Computed values

At the r2SCAN meta-GGA level, podlesnoite (BaCa2C2O6F2) shows a modulus of elasticity in shear of 33.7 GPa, a Young's modulus of 86.5 GPa, a ν of 0.28, a mass density of 3.63 g/cc, a K of 63.8 GPa and a universal anisotropy of 0.16. Experimentally, BaCa2C2O6F2 (Cmcm) has a density of 3.62 g/cm³ (podlesnoite).

According to r2SCAN meta-GGA, Tc2Fe2Mn2O9 (space group P-3c1) has a modulus of elasticity in shear of 72 GPa and a Young's modulus of 191 GPa.

According to r2SCAN meta-GGA, ordered Fe2Ge0.5Si0.5 (space group P3m1) has a modulus of elasticity in shear of 44 GPa and a Young's modulus of 121 GPa.

At the r2SCAN meta-GGA level, AlZnMn2 (space group P4/mmm) shows a modulus of elasticity in shear of 62.7 GPa, a Young's modulus of 151 GPa, a ν of 0.21, a mass density of 5.95 g/cc, a K of 85.2 GPa and a universal anisotropy of 1.9.